Simulation summary

Formula; Space group; System; Theory; Remark; Surface energy [J/m²]
La₃HfBi₅ intermetallic; P6₃/mcm, No. 193; (112̄0) surface, outermost layer La, subsurface Bi, 2 La, 2 Bi and Hf₂Bi₄; r2SCAN+rVV10; -; 0.9
cadmium mercury zinc sulfide Cd₂Hg₂ZnS₅; Cm, No. 8; (010) surface, d_slab = 6.1 Å; optB88-vdW; doubtful: it includes the strain energy of another functional's geometry; 0.5
gadolinium nickel antimonide GdNiSb₂; P4/nmm, No. 129; (100) surface, outermost layer GdNiSb₂, subsurface GdNiSb₂; DFT-r2SCAN; -; 0.9
thorium manganese arsenide ThMnAs₂; P3̄m1, No. 164; (101̄0) surface; DFT-r2SCAN; -; 0.8
Zr₅Cu₁₆Zn₃ intermetallic; P4̄3m, No. 215; (211) surface; DFT-r2SCAN; -; 1.7
K₂Ca₂Ge₂O₇(101̄0); P3̄1m, No. 162; -; DFT-r2SCAN; -; 0.8
Hf₂CoSn intermetallic; P2₁/m, No. 11; (100) surface, d_slab = 10.9 Å; r2SCAN+rVV10; doubtful: it includes the strain energy of another functional's geometry; 1.6
CdGaSbTe(011̄5); R3m, No. 160; -; DFT-r2SCAN; may be polar; 0.5
scandium tungsten nitride ScWN₃; P2₁/m, No. 11; (010) surface, d_slab = 6.9 Å; DFT-PBEsol; -; 1.4
S; Pa-3; (413) surface; r2SCAN+D4; -; 0.1
La₃Ir₂Cu intermetallic; Pnma, No. 62; (001) surface; DFT-r2SCAN; -; 0.8
realgar (As₄S₄); -; (221̄) surface; r2SCAN+rVV10; -; 0.2